Computed values

PBE+D3(BJ) gives Br7 Cl1 Ta1 Y1 (space group No. 1) a conventional cell volume of 320.9 Å³, a number of atoms in the cell of 10 and a volume per atom of 32.09 Å³. PET-OMat-S (machine-learned potential) gives infinite-layer CaCuO2 a volume of the conventional unit cell of 48.04 Å³, a number of atoms in the cell of 4 and a volume per atom of 12.01 Å³. revPBE+D3 predicts that spinel Sn3N4 (space group No. 227) has a unit cell volume (Z = 8) of 742.6 Å³. HSE06 predicts that Ge1 O6 Sn2 (space group No. 136) has a unit cell volume (18 atoms) of 198.9 Å³. PBE+D3(BJ) gives S1 Se1 Sn1 (space group No. 156) a unit cell volume (Z = 2) of 143.8 Å³. HSE06+D3 gives Cd1 Cl1 H1 Hg1 S3 Zn1 (space group No. 156) a conventional cell volume of 164.2 Å³ and a number of formula units Z of 1. MACE-MPA-0 (machine-learned potential) gives Mg5Sc4 (space group I4/mmm) a unit cell volume (18 atoms) of 427.6 Å³. optB86b-vdW gives trigonal Se a unit cell volume of 75.66 Å³ and a number of atoms in the cell of 3. r2SCAN+U+rVV10 gives Cl5 Cu1 K1 Mg1 (space group No. 15) a conventional cell volume of 780.2 Å³ and a number of formula units Z of 4. HSE06 predicts that Heusler LiPd2Si has a unit cell volume (16 atoms) of 205.3 Å³. r2SCAN-L predicts that Cr4 Ga1 (space group No. 87) has a unit-cell volume of 117.5 Å³, a number of atoms in the cell of 10 and a volume per atom of 11.75 Å³. HSE06 gives tetragonal Ru2Si3 a unit cell volume of 270.6 Å³ and a number of atoms in the cell of 20. r²SCAN predicts that Al1 In1 Te3 (space group No. 14) has a unit cell volume of 700.1 Å³ and a number of formula units Z of 4. PBE+U gives Bi1 Fe7 O12 (space group No. 8) a unit cell volume (Z = 2) of 437.2 Å³. r2SCAN+rVV10 predicts that RbNaBeI4 (space group P21/m) has a unit cell volume (Z = 2) of 515.1 Å³ and a volume per atom of 36.79 Å³. r2SCAN+rVV10 gives Mn3Ni2IrSi6 (space group C2/m) a unit cell volume (24 atoms) of 264.5 Å³ and a volume per atom of 11.02 Å³.